| crystal | method | conventional cell volume (8 atoms) [Å³] |
|---|---|---|
| rock-salt SrTe | r2SCAN+rVV10 | 296.2 |